DFT results

crystal; symmetry; case; functional; entropy at 298.15 K [J/(mol K)]; experiment
wurtzite InN; P63mc; P = 1.5 GPa; GGA-PBEsol; 45.68; InN (P63mc) at ambient pressure: standard entropy 44 J/(mol K) (298 K)
Sr2NCl; R-3m; -; GGA-PBEsol; 129.72; -
Cd2CaP2; P-3m1; -; GGA-PBEsol; 172.40; -
AlB2-type HfB2; -; P = 2.5 GPa; PET-OMAD-S (machine-learned potential); 45.36; HfB2 (P6/mmm) at ambient pressure: standard entropy 10.2 cal/(mol K) (298 K)
Al2SrSi2; P-3m1; -; GGA-PBEsol; 134.20; -
hexagonal ZnS; -; starting from the wurtzite structure; PET-OMAD-S (machine-learned potential); 58.72; ZnS (sphalerite, F-43m): standard entropy 57.7 J/(mol K) (298.15 K)
LaCsS2; R-3m; -; GGA-PBEsol; 158.68; -
Bi2Mg2Ca; P-3m1; P = 1 GPa; GGA-PBEsol; 197.45; -
AlCuAg; P3m1; -; GGA-PBEsol; 106.20; -
AlNi; R-3m; -; PET-OMAD-S (machine-learned potential); 52.74; AlNi (cubic, Pm-3m): standard entropy 54.1 J/(mol K) (298 K)
ScAlN2; R-3m; -; GGA-PBEsol; 52.88; -
layered LiRhO2; R-3m; -; PET-OMAD-S (machine-learned potential); 69.92; -
AlB2-type ScB2; P6/mmm; -; PET-OMAD-S (machine-learned potential); 34.98; -
GaYN2; P3m1; -; GGA-PBEsol; 85.96; -
akimotoite (MgSiO3); -; -; PET-OMAD-S (machine-learned potential); 55.30; standard entropy 54.013 J/(mol K) (akimotoite, 298 K)
YZn5; P6/mmm; -; PET-OMAD-S (machine-learned potential); 221.64; -
Ti3Al; P63/mmc; at 3 GPa; PET-OMAD-S (machine-learned potential); 101.04; -
khatyrkite (CuAl2); -; P = 1.5 GPa; GGA-PBEsol; 82.74; -
Ca2Sb; I4/mmm; -; GGA-PBEsol; 117.63; -
gamma''-Ni3Nb; -; -; PET-OMAD-S (machine-learned potential); 114.44; -
AlH3; R-3c; -; GGA-PBEsol; 31.020; standard entropy 30 J/(mol K) (single crystal, 298 K)
InBNP; P3m1; -; PET-OMAD-S (machine-learned potential); 70.08; -
D022 NbPd3; I4/mmm; -; PET-OMAD-S (machine-learned potential); 136.88; -
Cu2BaSe2; I4/mmm; -; GGA-PBEsol; 218.60; -